DFT results

cubic Hf3TiN in Pm-3m, No. 221
functional: r²SCAN
cell volume V: 87.65 Å³
number of formula units Z: 1

YbFe2O4 in R-3m
functional: r2SCAN0
cell volume V (hexagonal axes, 21 atoms): 255.2 Å³

hexagonal Lu2ReIr3 in P63/mmc, No. 194
functional: r²SCAN
volume of the unit cell (12 atoms): 208.8 Å³

hexagonal Y3Ge5 in P-62c, No. 190
functional: r²SCAN
unit-cell volume (16 atoms): 344.3 Å³

tetragonal SnHfO3 in I4/m, No. 87
functional: SevenNet-0 (machine-learned potential)
cell volume V (Z = 8): 683.8 Å³

LiH2PO3S in Cm
functional: HSE06
unit cell volume (Z = 2): 197.8 Å³

orthorhombic BeScAlTiO6 in Pna21, No. 33
functional: r²SCAN
cell volume: 386.8 Å³
number of atoms in the cell: 40

trigonal TaAsBr in P-3m1, No. 164
functional: PBE+D3(BJ)
conventional cell volume: 242.7 Å³
number of atoms in the cell: 12
volume per atom: 20.23 Å³

orthorhombic K3PtH6 in Cmmm, No. 65
functional: r²SCAN
cell volume: 640.4 Å³
number of formula units Z: 4

triclinic Cd3Sb2 in P-1, No. 2
functional: r2SCAN+rVV10
conventional cell volume: 1195 Å³
number of formula units Z: 8
volume per atom: 29.87 Å³

trigonal HfTa3Nb2C6 in P3m1, No. 156
functional: AM05
unit cell volume (12 atoms): 133.2 Å³
volume per atom: 11.10 Å³

cubic Mg2Ge
functional: r²SCAN
unit cell volume (12 atoms): 258.1 Å³

orthorhombic Sr2Ta2O7 in Cmcm, No. 63
functional: r2SCAN+rVV10
conventional cell volume: 611.2 Å³
number of atoms in the cell: 44
volume per atom: 13.89 Å³

CsCl-type ScRu
functional: PBE
unit-cell volume (2 atoms): 33.06 Å³
volume per atom: 16.53 Å³

bcc In
functional: WC
unit-cell volume: 52.55 Å³
number of atoms in the cell: 2
volume per atom: 26.28 Å³

rhombohedral Ti2Co3Cu in R-3m, No. 166
functional: r²SCAN
remark: doubtful: the cells may be in different spin or electronic states, so their differences needn't come from the stated change
volume of the conventional unit cell (hexagonal axes, 18 atoms): 229.9 Å³